Calculated properties

Within r2SCAN+U+rVV10, Sr₂CoO₃Cl (Cmme) is found to have a cell volume (Z = 4) of 430.6 Å³ and a volume per atom of 15.38 Å³.

CaPd₂SiAs (I4mm) was studied in r2SCAN meta-GGA, where its volume of the unit cell equals 179.6 Å³ and its number of formula units Z equals 2.